Simulation summary

compound, symmetry, system, method, remark, result
trigonal Ho2AgIn3, "P3m1, no. 156", -, r2SCAN, 4f moments left out, magnetic moment 0.00 Bohr magnetons per atom
rhombohedral NaAg2AlCl6, "R3, no. 146", -, PET-OMat-S (machine-learned potential), -, bulk modulus K 28 GPa
Ru2Ni3, C2/m, -, r2SCAN, doubtful, highest Gamma-point phonon wavenumber of the calculated cell 279.0 cm^-1
orthorhombic Ca2TaO4F, "Pnma, no. 62", -, HSE06, -, theoretical minimum direct energy gap 6.09 eV; theoretical density 4.84 g cm⁻³
ordered Hf0.5Zr0.5O2, "Pc, no. 7", "Hf vacancy next to F substituting for O (V_Hf–F_O), an ordered alloy", HSE06, F_O–v_Hf(+1) can rearrange into a lower defect; the host may rearrange around F_O–v_Hf(+1); F_O–v_Hf can rearrange into a lower defect; v_Hf(0) can rearrange into a lower defect; the host may rearrange around v_Hf(0); v_Hf can rearrange into a lower defect, binding energy Eb (positive = bound) for F_O^+1 + V_Hf^0 → (F_O-V_Hf)^+1 0.51 eV
orthorhombic Li2La2Si3, "Cmcm, no. 63", electrons, HSE06+SOC, -, absolute Seebeck coefficient S(T = 300 K) at doping level N = 1e+18 cm⁻³ -14 uV/K; absolute Seebeck coefficient S(T = 300 K) at doping level N = 1e+19 cm⁻³ -15 uV/K; absolute Seebeck coefficient S(T = 300 K) at doping level N = 1e+20 cm⁻³ -23 uV/K; absolute Seebeck coefficient S(T = 300 K) at doping level N = 1e+21 cm⁻³ -28 uV/K
monoclinic Y5MgSe6, "C2/m, no. 12", -, r2SCAN, -, atomic volume 23.4 Å^3/atom
monoclinic LiLa(CO3)2, "C2/c, no. 15", at 600 K, r2SCAN, -, third- to second-order force ratio F3/F2 in percent at classical thermal displacements 19
hexagonal Zn2Sn3O8, "P6_3mc, no. 186", at 300 K, r2SCAN, -, median phonon MFP for thermal transport 80 nm; thermal-conductivity-weighted median phonon group velocity 3.0 km s⁻¹; median phonon lifetime (heat-carrying modes) 18 ps
hexagonal InS, "P6_3/mmc, no. 194", -, r²SCAN+SOC, -, S_undoped(900 K) with DOS scattering -694 uV/K
monoclinic Cs2SrZn2Se4(010) slab, "C2/m, no. 12", 6.3 Å film, MS0, doubtful: it includes the strain energy of another functional's geometry, surface energy σ 0.46 J/m^2
tetragonal Ba2Pd3Sn4Ge, "P-4m2, no. 115", -, r2SCAN, -, interband contribution to ε2 at 0.5 eV 72; interband contribution to ε2 at 0.75 eV 47; interband contribution to ε2 at 1 eV 44; interband contribution to ε2 at 1.25 eV 31; interband contribution to ε2 at 1.5 eV 19; interband contribution to ε2 at 2 eV 12
monoclinic Nb2V3W6, "C2/m, no. 12", -, r2SCAN, -, theoretical density 14 g cm⁻³
InGe2NbO8, I-4m2, -, r2SCAN, signs depend on the cell's orientation, piezoelectric strain coefficient d15 -14.6 pC/N; piezoelectric strain coefficient d31 -0.5 pC/N
tetragonal WFe3Al2, "P4/mmm, no. 123", -, r2SCAN, -, minimum iron–aluminum bond distance d_min 2.53 Å; minimum tungsten–iron bond distance d_min 2.59 Å
Ho2Ti3Si4, P41212, -, r2SCAN, -, unscreened free-carrier plasma energy ħω_p 1.73 eV; smallest principal Drude plasma energy ħω_p 1.32 eV; energy of the lowest plasmon mode 17.18 eV; opaque-surface solar absorptance α_sol 50 %; T_vis of a 10 nm film 27 %; hyperbolic bandwidth 0.00 eV
tetragonal VPt9Sn2, "P4/mmm, no. 123", -, r2SCAN, -, electric field gradient Vzz at V -3.30 ×10²¹ V/m²; ηQ(V) 0.00; magnitude of CQ(V) 4.15 MHz; highest-frequency V NQR line 0.890 MHz; electric field gradient Vzz at Sn 1.65 ×10²¹ V/m²; ηQ(Sn) 0.00
half-Heusler TiPdSn, F-43m, -, r2SCAN, -, band gap pressure coefficient 5.4 meV/GPa; theoretical V(dE_g/dV) -0.71 eV; theoretical derivative of the smallest direct gap with respect to ln V -2.08 eV; bulk modulus 131 GPa
triclinic MgTiO3, "P-1, no. 2", -, r²SCAN+rVV10, -, electron effective mass 2.43 m_e
monoclinic Ba2Pt2In3Sn, "Cm, no. 8", -, r2SCAN, -, unscreened free-carrier plasma energy ħω_p 3.63 eV; smallest principal Drude plasma energy ħω_p 3.11 eV; energy of the lowest plasmon mode 11.10 eV; localized surface plasmon resonance quality factor −ε1/ε2 at 633 nm 0.12; opaque-surface solar absorptance α_sol 45 %; T_vis of a 10 nm film 33 %
L21 MnCu2Al, -, -, MACE-MPA-0 (machine-learned potential), -, min. optical phonon freq. at Γ (imag. as negative) 132.8 cm^-1
trigonal Ba2NiPdO6, "P3m1, no. 156", -, v2-sregTM, -, electron effective mass 3.00 m_e
cubic Sr3Ta4O12, "Im-3, no. 204", -, r2SCAN, -, λep 0.20; share of the total EPC constant due to the three lowest-frequency phonon branches 6 %; superconducting critical temperature Tc 0.00 K; Tc (anisotropic) 0.00 K; electronic specific heat coefficient γ including electron-phonon enhancement 9.9 mJ/(K² mol of formula units); N(EF) for both spins 0.18 per eV per atom
FeCo4Ni4, P-3m1, -, r2SCAN, -, shear modulus of elasticity 95 GPa; Young's modulus 247 GPa
Im-3m Cr(100) on P63/mmc BaAgP(10-10), -, -, r²SCAN+rVV10 with HSE06 band edges, this method failed a lab check: a barrier's change between two metals on one substrate, n-type Schottky barrier height 0.49 eV; p-type Schottky barrier height 0.25 eV
monoclinic PtAsP, "P2_1/c, no. 14", -, r2SCAN, -, bulk modulus K 163 GPa
monoclinic RuGe2, "C2/m, no. 12", +1% uniaxial strain along [100], mBEEF, -, average DOS within approximately ±0.2 eV of the Fermi level 0.134 states/eV per atom; elastic strain energy 1.510 meV per atom; uniaxial stress (tension positive) 3.224 GPa
tetragonal Zr3NbZn2, "P4/mmm, no. 123", -, r2SCAN, -, unscreened free-carrier plasma energy ħω_p 4.34 eV; smallest principal Drude plasma energy ħω_p 2.72 eV; energy of the lowest plasmon mode 16.49 eV; opaque-surface solar absorptance α_sol 41 %; T_vis of a 10 nm film 23 %; hyperbolic bandwidth 0.00 eV
HHgCl3, P-1, -, HSE06+D3, -, min. optical phonon freq. at Γ (imag. as negative) 18.64 cm^-1
triclinic C24H30O18P6Tb2, "P-1, no. 2", -, r²SCAN+rVV10 shifted to the HSE06 gap, 4f levels left out, "E_onset (direct absorption, α = 1/μm) 5.03 eV; theoretical absorption edge offset above Eg 0.11 eV; E_onset (direct absorption, α = 10/μm) 5.13 eV; α at 589 nm (direct transitions only) 0.00 per μm; photovoltaic efficiency limit of a 0.5 μm film from direct optical transitions 0.0 %"
rhombohedral SiP, "R-3m, no. 166", at 3 GPa, optPBE-vdW, -, min. optical phonon freq. at Γ (imag. as negative) 110.4 cm^-1
Sr2Rh2Cu15, R-3m, -, r2SCAN, -, unscreened free-carrier plasma energy ħω_p 3.47 eV; smallest principal Drude plasma energy ħω_p 3.12 eV; localized surface plasmon resonance quality factor −ε1/ε2 at 633 nm 0.40; opaque-surface solar absorptance α_sol 33 %; T_vis of a 10 nm film 24 %; hyperbolic bandwidth 0.00 eV